We ran DFT-PBE on L10 TiGa in P4/mmm, tetragonal and found that its unit cell volume (2 atoms) is 31.50 Å³.

We ran DFT (LDA) on Mg4SeSTe2 in Pm and found that its volume of the conventional unit cell (8 atoms) is 219.7 Å³ and its volume per atom is 27.47 Å³.

We ran DFT (r2SCAN) on Ba1 Cu3 Zn2 in P6/mmm, hexagonal and found that its volume of the unit cell (Z = 1) is 106.9 Å³.

When Si2 Ti2 W1 in P4/mbm, tetragonal is calculated with hybrid DFT (HSE06), the conventional cell volume is 145.3 Å³ and the number of atoms in the cell is 10.